Computed values

Crystal	Symmetry	System	Functional	Remark	Hole mass (harmonic mean over directions) [m_e]
Pb4 Se1 Te4 Zn1	I4/mmm	-	DFT-PBEsol	doubtful: the gap is so narrow that the bands may be inverted	0.153
Ca1 Pb4 S5	Immm	-	DFT (r2SCAN)	-	0.231
C5 Sn3 Ti2	P3m1	-	r2SCAN-L	-	0.443
ScGaO3	R32	-	DFT-PBEsol	doubtful	1.376
Mg6 O8 Sn1	Fm$\bar{3}$m	+1.5% biaxial strain parallel to (001)	MS0	doubtful	1.577
Al1 Ga2 P1 Te3	Cm	-	DFT (r2SCAN)	doubtful	0.366
α-gallium telluride	-	sheet, 2 ML	rev-vdW-DF2	-	0.545
Li2 Na1 P2 Y1	P$\bar{3}$m1	-	DFT (r2SCAN)	-	0.325
Cl1 P1 Sr2	R$\bar{3}$m	with the lattice vectors of Ba$_2$PCl	DFT-PBEsol	doubtful	0.777
Hg1 Te5 Zn4	P3m1	-	r2SCAN+rVV10	-	0.274
Cu3 Ga1 In2 O6	C2/m	-	DFT-PBEsol	doubtful	4.361
Al1 In4 P3 Sb2	Imm2	with the lattice vectors of Ga$_4$AlP$_3$Sb$_2$	DFT-PBEsol	-	0.174